## CO₂ (C2/c), under 6 GPa
r2SCAN+D3(BJ) results
lattice constant a: 5.537 Å
lattice constant b: 5.605 Å
density: 2.165 g/cm³
mean distance to the nearest neighbour: 1.157 Å
shortest distance from C to its first shell of neighbours: 1.157 Å
longest distance from C to its first shell of neighbours: 1.157 Å
observed: CO2 (solid, Pa-3) at ambient pressure: density = 1.627 g/cm³ (143 K)

## film of Nb₃Si₂ (110) (P4/mbm) on InGaAs₂ (112) (P4̄m2) [zincblende (110)]
r2SCAN+rVV10 with HSE06 band edges results
remark: this method failed a lab check: a barrier's change between two metals on one substrate
electron barrier: -0.10 eV
hole barrier: 0.66 eV

## intermetallic Sc₇Sn₃ (Immm)
DFT (r2SCAN) results
net spin moment (with spin-orbit coupling): 6.04 μB per formula unit

## intermetallic Fe₃CuAl₄ (P4/mmm)
DFT (r2SCAN) results
nearest neighbours (Fe–Al): 2.50 Å
nearest neighbours (Cu–Al): 2.58 Å